Computed values

Compound, Symmetry, Theory, Remark, Result
cubic AgAlCr4Se8, "F-43m, #216", r²SCAN and HSE06, signs depend on the cell's orientation, piezoelectric strain tensor component d14 -3.0 pC/N
triclinic Zr11VO24, "P1, #1", r²SCAN+U and HSE06, signs depend on the cell's orientation, piezoelectric strain tensor component d31 0.2 pC/N; piezoelectric strain tensor component d32 -1.1 pC/N; piezoelectric strain tensor component d33 1.6 pC/N; piezoelectric strain tensor component d34 -0.8 pC/N; piezoelectric strain tensor component d35 0.0 pC/N; piezoelectric strain tensor component d36 0.2 pC/N
tetragonal FeTaMoO6, "P4_2nm, #102", r²SCAN+U and HSE06, signs depend on the cell's orientation, piezoelectric strain tensor component d15 11.9 pC/N; piezoelectric strain tensor component d31 -2.8 pC/N; piezoelectric strain tensor component d33 4.7 pC/N
MgCd3Te4, Amm2, r²SCAN+rVV10 and r²SCAN, signs depend on the cell's orientation, piezoelectric strain tensor component d15 5.5 pC/N; piezoelectric strain tensor component d24 -5.9 pC/N; piezoelectric strain tensor component d31 3.0 pC/N; piezoelectric strain tensor component d32 -2.8 pC/N; piezoelectric strain tensor component d33 -0.3 pC/N
monoclinic TiV3O8, "Cc, #9", r²SCAN+U and HSE06, signs depend on the cell's orientation, piezoelectric strain tensor component d11 3.0 pC/N; piezoelectric strain tensor component d12 -2.2 pC/N; piezoelectric strain tensor component d13 -1.1 pC/N; piezoelectric strain tensor component d15 -0.9 pC/N; piezoelectric strain tensor component d24 1.5 pC/N; piezoelectric strain tensor component d26 0.7 pC/N
tetragonal silver zinc tin sulfide, "I-42m, #121", r2SCAN meta-GGA, signs depend on the cell's orientation, piezoelectric strain tensor component d14 11.1 pC/N; piezoelectric strain tensor component d36 6.3 pC/N
orthorhombic lead antimonate, "Ima2, #46", r2SCAN meta-GGA, signs depend on the cell's orientation, piezoelectric strain tensor component d15 3.8 pC/N; piezoelectric strain tensor component d24 3.8 pC/N; piezoelectric strain tensor component d31 0.9 pC/N; piezoelectric strain tensor component d32 1.6 pC/N; piezoelectric strain tensor component d33 -0.4 pC/N
VOF2, P1, r²SCAN+U and HSE06, signs depend on the cell's orientation, piezoelectric strain tensor component d21 -1.1 pC/N; piezoelectric strain tensor component d22 0.3 pC/N; piezoelectric strain tensor component d23 -0.1 pC/N; piezoelectric strain tensor component d24 -1.4 pC/N; piezoelectric strain tensor component d25 4.3 pC/N; piezoelectric strain tensor component d26 2.2 pC/N
triclinic BaAu2SnSeS3, "P1, #1", r²SCAN+rVV10 and r²SCAN, signs depend on the cell's orientation, piezoelectric strain tensor component d21 4.8 pC/N; piezoelectric strain tensor component d22 0.7 pC/N; piezoelectric strain tensor component d23 -5.3 pC/N; piezoelectric strain tensor component d24 6.0 pC/N; piezoelectric strain tensor component d25 4.1 pC/N; piezoelectric strain tensor component d26 2.8 pC/N
rhombohedral CaLaNS, "R3m, #160", r2SCAN meta-GGA, signs depend on the cell's orientation, piezoelectric strain tensor component d15 -26.5 pC/N; piezoelectric strain tensor component d22 14.1 pC/N; piezoelectric strain tensor component d31 -2.2 pC/N; piezoelectric strain tensor component d33 -0.1 pC/N
hexagonal octalithium silicate, "P6_3cm, #185", r2SCAN meta-GGA, signs depend on the cell's orientation, piezoelectric strain tensor component d15 -0.8 pC/N; piezoelectric strain tensor component d31 -0.4 pC/N; piezoelectric strain tensor component d33 -0.6 pC/N
monoclinic SnI2O6F2, "P2_1, #4", r²SCAN+rVV10 and r²SCAN, signs depend on the cell's orientation, piezoelectric strain tensor component d34 -5.1 pC/N; piezoelectric strain tensor component d36 3.8 pC/N
triclinic Lu4Zr3O12, "P1, #1", r2SCAN meta-GGA, signs depend on the cell's orientation, piezoelectric strain tensor component d31 0.8 pC/N; piezoelectric strain tensor component d32 -0.6 pC/N; piezoelectric strain tensor component d33 -1.2 pC/N; piezoelectric strain tensor component d34 0.9 pC/N; piezoelectric strain tensor component d35 0.1 pC/N; piezoelectric strain tensor component d36 -0.2 pC/N
Ca2LaRuO6, Pc, r²SCAN and HSE06, signs depend on the cell's orientation, piezoelectric strain tensor component d11 -2.9 pC/N; piezoelectric strain tensor component d12 3.0 pC/N; piezoelectric strain tensor component d13 0.5 pC/N; piezoelectric strain tensor component d15 -0.9 pC/N; piezoelectric strain tensor component d24 -2.0 pC/N; piezoelectric strain tensor component d26 1.3 pC/N
cubic SnV4S8, "F-43m, #216", r²SCAN+U and PBEsol+U, signs depend on the cell's orientation, piezoelectric strain tensor component d34 -1.0 pC/N; piezoelectric strain tensor component d36 1.9 pC/N
stannite Cu2ZnSiTe4, I-42m, r²SCAN+rVV10 and r²SCAN, signs depend on the cell's orientation, piezoelectric strain tensor component d14 1.6 pC/N; piezoelectric strain tensor component d36 2.6 pC/N
monoclinic Ca2AsPO7, "Cm, #8", r2SCAN meta-GGA, signs depend on the cell's orientation, piezoelectric strain tensor component d31 -0.8 pC/N; piezoelectric strain tensor component d32 0.7 pC/N; piezoelectric strain tensor component d33 -1.6 pC/N; piezoelectric strain tensor component d35 0.1 pC/N
tetragonal Nb2FeNiSn2, "I-42d, #122", r2SCAN meta-GGA, signs depend on the cell's orientation, piezoelectric strain tensor component d14 21.9 pC/N; piezoelectric strain tensor component d36 26.5 pC/N
hexagonal zinc telluride, "P6_422, #181", r²SCAN+rVV10 and r²SCAN, signs depend on the cell's orientation, piezoelectric strain tensor component d14 15.1 pC/N
orthorhombic BaCaMgSb2, "Cmc2_1, #36", r²SCAN+rVV10 and r²SCAN, signs depend on the cell's orientation, piezoelectric strain tensor component d15 3.0 pC/N; piezoelectric strain tensor component d24 11.4 pC/N; piezoelectric strain tensor component d31 -3.3 pC/N; piezoelectric strain tensor component d32 8.4 pC/N; piezoelectric strain tensor component d33 -4.8 pC/N
tetragonal HgZnS2, "P-4m2, #115", r2SCAN meta-GGA, signs depend on the cell's orientation, piezoelectric strain tensor component d15 -21.7 pC/N; piezoelectric strain tensor component d31 -4.2 pC/N
monoclinic Cu2TeS3, "Cc, #9", r2SCAN meta-GGA, signs depend on the cell's orientation, piezoelectric strain tensor component d31 -1.3 pC/N; piezoelectric strain tensor component d32 0.9 pC/N; piezoelectric strain tensor component d33 10.3 pC/N; piezoelectric strain tensor component d35 29.4 pC/N
monoclinic Co2VO3(PO4), "Cm, #8", r²SCAN+U and HSE06, signs depend on the cell's orientation, piezoelectric strain tensor component d31 -4.0 pC/N; piezoelectric strain tensor component d32 0.9 pC/N; piezoelectric strain tensor component d33 2.2 pC/N; piezoelectric strain tensor component d35 6.5 pC/N
cubic ZnNiCr4S8, "F-43m, #216", r²SCAN and HSE06, signs depend on the cell's orientation, piezoelectric strain tensor component d14 4.8 pC/N
tetragonal Cu2ZnZrS4, "I-42m, #121", r2SCAN meta-GGA, signs depend on the cell's orientation, piezoelectric strain tensor component d14 6.1 pC/N; piezoelectric strain tensor component d36 5.0 pC/N
trigonal BaGaGeH, "P3m1, #156", r2SCAN meta-GGA, signs depend on the cell's orientation, piezoelectric strain tensor component d15 5.9 pC/N; piezoelectric strain tensor component d22 -0.3 pC/N; piezoelectric strain tensor component d31 -3.8 pC/N; piezoelectric strain tensor component d33 5.3 pC/N
Ba3SrMo4O16, P1, r2SCAN meta-GGA, signs depend on the cell's orientation, piezoelectric strain tensor component d11 0.1 pC/N; piezoelectric strain tensor component d12 0.6 pC/N; piezoelectric strain tensor component d13 -0.8 pC/N; piezoelectric strain tensor component d14 -1.3 pC/N; piezoelectric strain tensor component d15 0.5 pC/N; piezoelectric strain tensor component d16 1.6 pC/N
rhombohedral HgGa4As4Se, "R3m, #160", r²SCAN+rVV10 and r²SCAN, signs depend on the cell's orientation, piezoelectric strain tensor component d15 5.3 pC/N; piezoelectric strain tensor component d22 0.5 pC/N; piezoelectric strain tensor component d31 0.6 pC/N; piezoelectric strain tensor component d33 -0.2 pC/N
La3CoO6, Cmc21, r²SCAN+U and HSE06, signs depend on the cell's orientation, piezoelectric strain tensor component d15 2.7 pC/N; piezoelectric strain tensor component d24 -2.8 pC/N; piezoelectric strain tensor component d31 -0.8 pC/N; piezoelectric strain tensor component d32 -2.3 pC/N; piezoelectric strain tensor component d33 -0.3 pC/N